r²SCAN gives Na3Ba2CaP2As (Amm2, #38) (in the Na3Ba2CaP2Sb lattice) (remark: without LO-TO splitting) a highest optical phonon frequency at Γ of 213 cm-1.